Simulation summary

Within r²SCAN, Cu<sub>3</sub>Pd<sub>2</sub>Y (Imm2) is found to have a cell volume V of 187.4 Å³ and a number of atoms in the cell of 12.
CuTa<sub>4</sub> (I4/m) was studied in HISS+SOC, where its unit cell volume (Z = 2) equals 171.0 Å³.
TaCr4Al3 (P4/mmm) was studied in PBEsol, where its unit cell volume (Z = 1) equals 110.9 Å³.
ScGaAl2N4 (Pm) was studied in TM, where its unit cell volume (8 atoms) equals 92.87 Å³ and its volume per atom equals 11.61 Å³.
Within r2SCAN+rVV10, OSeTe (P-1) is found to have a unit cell volume (12 atoms) of 277.6 Å³.
Ga<sub>5</sub>N<sub>6</sub>Sc (Pmm2) was studied in PET-OMat-S (machine-learned potential), where its unit-cell volume equals 146.9 Å³ and its number of formula units Z equals 1.
NiSi<sub>8</sub>Ti<sub>3</sub> (Pm-3m) was studied in SCAN, where its unit cell volume (12 atoms) equals 196.5 Å³.
Within r²SCAN, EuMgRh (P-62m) is found to have a conventional cell volume of 195.5 Å³ and a number of formula units Z of 3.